First-principles data

| formula | symmetry | functional | remark | result |
|---|---|---|---|---|
| HgZn3TeS3 | Cm | HSE06 hybrid DFT | - | unit cell volume 376.4 Å³; number of formula units Z 2 |
| Sb7As | R3m | MACE-MPA-0 (machine-learned potential) | - | unit cell volume (hexagonal axes) 749.6 Å³; number of atoms in the cell 24 |
| YInC3N6 | Cm | DFT (PBEsol) | - | volume of the conventional unit cell 265.5 Å³; number of formula units Z 2 |
| tantalum tetratelluride | P4/mcc | PET-OMat-S (machine-learned potential) | - | cell volume (Z = 2) 299.9 Å³; volume per atom 29.99 Å³ |
| Cu4TiS4 (copper titanium sulfide) | I-42m | DFT (PBEsol) | - | volume of the unit cell 302.6 Å³; number of formula units Z 2 |
| zinc-blende cadmium monosulfide | - | PET-OMat-S (machine-learned potential) | - | unit-cell volume (Z = 4) 209.2 Å³ |
| CdGa2SnP4 (cadmium gallium tin phosphide) | P-42m | r2SCAN+rVV10 | - | cell volume 180.0 Å³; number of atoms in the cell 8 |
| InAlSb2 | P3m1 | PBE+D3(BJ) | - | unit cell volume 128.6 Å³; number of atoms in the cell 4; volume per atom 32.14 Å³ |
| MgCdSi2As4 | I-4 | r2SCAN meta-GGA | - | unit cell volume 378.3 Å³; number of atoms in the cell 16 |
| Pu2RuOsB8 (plutonium ruthenium osmium boride) | Amm2 | DFT (PBEsol) | not the ground state | conventional cell volume (Z = 2) 239.0 Å³; volume per atom 9.957 Å³ |
| PbGeO2Te | I4mm | DFT (PBEsol) | - | volume of the unit cell (Z = 2) 179.6 Å³ |
| AgAu3In4O8 | R-3m | MACE-MPA-0 (machine-learned potential) | - | unit-cell volume (hexagonal axes) 748.6 Å³; number of atoms in the cell 48 |
| Ta2VCo3 | R-3m | HSE06 hybrid DFT | - | unit-cell volume (hexagonal axes, Z = 3) 230.8 Å³ |
| intermetallic La2Fe2Co12Zn3 | R3m | r2SCAN meta-GGA | - | unit-cell volume (hexagonal axes, Z = 3) 784.9 Å³ |
| Lu2NiIr | Fm-3m | DFT (PBEsol) | - | conventional cell volume 284.0 Å³; number of atoms in the cell 16 |
| BSbO4 | P3_121 | DFT (PBE) | - | volume of the conventional unit cell 218.4 Å³; number of atoms in the cell 18 |